Computed values

Sr2IrSi in Amm2 | r2SCAN | interband ε2 (3 eV) 8.3 | interband ε2 (5 eV) 4.0
Mg5Zn3 in I4/mmm | r2SCAN | interband ε2 (3 eV) 4.5 | interband ε2 (5 eV) 1.0
TaPd6Pt in I4/mmm | r2SCAN | interband ε2 (3 eV) 18 | interband ε2 (5 eV) 5.7
monoclinic SrPd2In2 in C2/m | r2SCAN | interband ε2 (0.5 eV) 67 | interband ε2 (0.75 eV) 42 | interband ε2 (1 eV) 25 | interband ε2 (1.25 eV) 21 | interband ε2 (1.5 eV) 24 | interband ε2 (2 eV) 11
orthorhombic Pd3Se in Cmcm | r2SCAN | interband ε2 (3 eV) 12 | interband ε2 (5 eV) 5.9
tetragonal YMg2Pt9 in P4/mmm | r2SCAN | interband ε2 (3 eV) 14 | interband ε2 (5 eV) 7.8
monoclinic RhPd2Sb4 in C2/m | r2SCAN | interband ε2 (0.5 eV) 52 | interband ε2 (0.75 eV) 53 | interband ε2 (1 eV) 42 | interband ε2 (1.25 eV) 34 | interband ε2 (1.5 eV) 29 | interband ε2 (2 eV) 21
cubic SrLaMg4 in F-43m | r2SCAN | interband ε2 (3 eV) 9.6 | interband ε2 (5 eV) 3.5